{"compound": "rhombohedral ordered Ga1.5Al0.5O3", "space_group": "#148", "system": "V_Al center", "method": "HSE06", "no-phonon line energy for electron trapping by the defect in charge state -2 [eV]": 3.25, "lattice reorganization energy λ (e⁻ capture, initial q = -2) [eV]": 1.37, "mean phonon energy of the q → q − 1 electron-capture transition with q = -2 [meV]": 61, "lower bound on the Huang–Rhys factor S for electron capture in charge state -2": 22.7, "classical barrier height E_b for radiationless electron capture at defect charge -2 [eV]": 0.64, "vertical emission energy for radiative electron capture by the -2 state [eV]": 1.87}
{"compound": "cubic ScPtAs", "space_group": "#216", "method": "r²SCAN", "computed band-gap energy [eV]": 0.00}
{"compound": "TaB–diamond(110) interface", "method": "r²SCAN", "specific interfacial energy [J m⁻²]": 4.58}
{"compound": "ScPt6Cu", "space_group": "P4/mmm", "method": "r²SCAN", "reflectivity at 450 nm [%]": 64, "reflectivity at 550 nm [%]": 62, "reflectivity at 633 nm [%]": 55, "reflectivity at 650 nm [%]": 56}
{"compound": "PtRu8", "space_group": "I4/mmm", "method": "PET-OMat-S (machine-learned potential)", "C44 [GPa]": 227.0, "ν (Hill average)": 0.250, "aggregate compressional wave velocity V_P [km s⁻¹]": 6.235, "polycrystalline shear wave velocity [km s⁻¹]": 3.601, "elastic Debye temperature θ_D [K]": 493.9}
{"compound": "Gd3In5O12", "space_group": "R-3", "method": "r²SCAN", "incompressibility [GPa]": 153}
{"compound": "orthorhombic Ni2B", "space_group": "#62", "method": "r²SCAN", "real relative permittivity (n² − k²) at 633 nm": -2.4, "imaginary relative permittivity (2nk) at 633 nm": 25}
{"compound": "tetragonal Ba3Ru2O7", "space_group": "#139", "method": "r²SCAN", "magnetic Curie temperature [K]": 307, "mean-field critical temperature [K]": 684, "paramagnetic Curie temperature θ_p [K]": 684, "magnon bandwidth [meV]": 451}
{"compound": "triclinic Fe5(PO4)4", "space_group": "#2", "method": "r2SCAN+U", "atomic volume [A^3/atom]": 12.2}
{"compound": "HfMoMn", "space_group": "Imma", "method": "r²SCAN", "Mo quadrupolar coupling magnitude [MHz]": 4.12, "highest zero-field quadrupole resonance frequency of the Mo nuclei [MHz]": 1.24, "EFG V_zz (Mn) [×10²¹ V/m²]": -1.78, "EFG asymmetry (Mn)": 0.83, "Mn quadrupolar coupling magnitude [MHz]": 14.2, "highest zero-field quadrupole resonance frequency of the Mn nuclei [MHz]": 3.86}
{"compound": "orthorhombic MnNi5Cu6", "space_group": "#71", "system": "9 GPa", "method": "r²SCAN", "density of states within about 0.4 eV of the Fermi energy [states/eV per atom]": 0.811, "spin polarisation near the Fermi level [%]": -40.46, "maximum local spin moment [μ_B]": 3.760}
{"compound": "C17H16O3", "space_group": "P-1", "method": "r2SCAN+rVV10", "hull distance [meV per atom]": 216, "atomization energy per atom [eV per atom]": 5.06, "mass density [g/cm³]": 1.36}
{"compound": "triclinic NbTeO5", "space_group": "#1", "method": "r²SCAN", "slope of E_g versus pressure [meV/GPa]": -7.4, "computed change in band gap per unit volumetric strain [eV]": 0.74, "K [GPa]": 100}
{"compound": "CaMoN3", "space_group": "C2/m", "system": "electrons", "method": "HSE06+SOC", "maximum S²σ/τ at 300 K [×10¹⁰ W/(m K² s)]": 21, "maximum S²σ/τ at 600 K [×10¹⁰ W/(m K² s)]": 35, "maximum S²σ/τ at 900 K [×10¹⁰ W/(m K² s)]": 37}
{"compound": "monoclinic ScAlCl6", "space_group": "#5", "method": "r2SCAN+rVV10", "formation energy per atom [eV per atom]": -2.17}
{"compound": "TaNbCo4", "space_group": "P-3m1", "method": "PBEsol", "atomic volume [A^3/atom]": 12.2}